Simulation summary

* Co3Ag2Cu2 in R3m, no. 160, (11-20)-oriented surface, 3.9 Å film: PBEsol+DMFT Sommerfeld constant 223.44 mJ/(mol K²)